CuInSe2 (P-4m2) by LDA => cell volume V (4 atoms) 96.39 Å³
niobium(IV) oxychloride (Pmn21, orthorhombic) by r2SCAN+rVV10 => volume of the unit cell (16 atoms) 322.2 Å³
Cd12 Gd3 Y1 (P-6m2, hexagonal) by r2SCAN => cell volume (16 atoms) 376.6 Å³
Au2 O5 Ti1 Zr1 (P1, triclinic) by r2SCAN+U => unit cell volume 997.2 Å³, number of atoms in the cell 72
Li5 Sn2 (R-3m, rhombohedral) by PET-OMAD-S (machine-learned potential) => unit cell volume (hexagonal axes) 367.4 Å³, number of atoms in the cell 21, volume per atom 17.50 Å³
RaAg2GeS4 (I222) by r2SCAN => unit-cell volume 398.4 Å³, number of atoms in the cell 16
ZrTiSi2 (Amm2) by r2SCAN => unit cell volume 130.4 Å³, number of formula units Z 2
Co5 Ga6 Mn1 (Immm, orthorhombic) by r2SCAN => unit cell volume 289.2 Å³, number of formula units Z 2